With r²SCAN with HSE06 band edges, we obtain for an Oᵢ center in monoclinic BaSi₂O₅ a unpaired electrons (charge +2) of 0.00, a unpaired electrons (charge +1) of 1, a unpaired electrons (charge 0) of 0.00, a unpaired electrons (charge -1) of 1 and a unpaired electrons (charge -2) of 0.00.

With HSE06, we obtain for GaPd₂LaGe (P4/nmm) (remark: doubtful: it includes the strain energy of another functional's geometry) a formation energy of -1.00 eV/atom.

Calculations on LuRbTe₂ (R3̄m) with WC yield an electron effective mass of 0.45 m_e.

With HSE06, we obtain for Ti₂CuO₅ (C2/c) a sizes of the largest moments within atomic spheres (Cu) of 0.76 μB.

Calculations on SnAu₂SrSe₄ (I222) with r²SCAN with spin–orbit coupling (remark: The undoped crystal's own electrons and holes change the coefficient by 10 μV/K or more up to 10¹⁸ per cm³ at 900 K, and the second set's often at heavier doping and lower temperature too. Those values hang on the gap, and on giving electrons and holes the same relaxation time. r2SCAN usually makes a gap too narrow. HSE06 gives these bands a gap of 1.28 eV) yield a undoped Seebeck coefficient with scattering by density of states (600 K) of -65 μV/K and a undoped Seebeck coefficient with scattering by density of states (900 K) of 185 μV/K.

With r²SCAN, we obtain for Sn₃La₅N (P6₃/mcm) a density of 6.61 g/cm³.

With HSE06, we obtain for GaIn₆SbAs₆ (R3m) a computed band gap of 0.24 eV.

With r²SCAN, we obtain for Y3Au4Ga2 (C2/m) a plasma frequency of 4.20 eV, a rms Fermi velocity of 5.54 ×10⁵ m/s, a resistivity times mean free path of 16.6 ×10⁻¹⁶ Ω m², a lowest plasma frequency of 3.48 eV, a highest plasma frequency of 4.64 eV and a resistivity times mean free path along best axis of 14.1 ×10⁻¹⁶ Ω m².

With r²SCAN+U, we obtain for Al₂MnO₄ (Imma) a vibrational free energy (50 K) of 79 meV/atom, a vibrational free energy (100 K) of 79 meV/atom, a vibrational free energy (200 K) of 74 meV/atom, a vibrational free energy (298 K) of 62 meV/atom, a vibrational free energy (600 K) of -5 meV/atom and a vibrational free energy (1000 K) of -149 meV/atom.

Calculations on PuUK₂S₄ (P2/m) with r²SCAN+rVV10 yield a states at Fermi level with spin-orbit coupling of 0.31 per eV per atom.

With r²SCAN+SOC, we obtain for Mo₁₃Ti₂Ta (P4/mmm) a volume of 15.7 Å³/atom.

Calculations on electron carriers in IrSF (P3m1) with r²SCAN with spin–orbit coupling (remark: The undoped crystal's own electrons and holes change the coefficient by 10 μV/K or more up to 10¹⁸ per cm³ at 900 K, and the second set's often at heavier doping and lower temperature too. Those values hang on the gap, and on giving electrons and holes the same relaxation time. r2SCAN usually makes a gap too narrow. HSE06 gives these bands a gap of 1.90 eV) yield a Seebeck coefficient at 300 K (doping 1e+18 per cm³) of -717 μV/K, a Seebeck coefficient at 300 K (doping 1e+19 per cm³) of -519 μV/K, a Seebeck coefficient at 300 K (doping 1e+20 per cm³) of -322 μV/K and a Seebeck coefficient at 300 K (doping 1e+21 per cm³) of -135 μV/K.

Calculations on Sr3Au4Si4 (Immm) with r²SCAN yield an interband ε2 (0.5 eV) of 50, an interband ε2 (0.75 eV) of 41, an interband ε2 (1 eV) of 28, an interband ε2 (1.25 eV) of 17, an interband ε2 (1.5 eV) of 11 and an interband ε2 (2 eV) of 10.

Calculations on Pd₂NiI₆ (C2/m) with r²SCAN+U+rVV10 yield an electrons per atom (filled shells, Ni 3d) of 8.4, a band centre from the Fermi level (filled shells, Ni 3d) of -4.11 eV, an electrons per atom (filled shells, Pd 4d) of 9.1, a band centre from the Fermi level (filled shells, Pd 4d) of -2.73 eV, an electrons per atom (filled shells, I 5p) of 5.2 and a band centre from the Fermi level (filled shells, I 5p) of -2.93 eV.

With r²SCAN, we obtain for a (100)-oriented ReTm₂B₆ surface (Pbam) (B termination above half a plane of B and Tm) an outer atoms move out from slab middle (B) of -0.31 Å.

Calculations on amorphous Si80Mg20 oxynitride with 39% N with HSE06 (remark: a learned potential made the glass) yield a computed gap with tail states of 4.543 eV.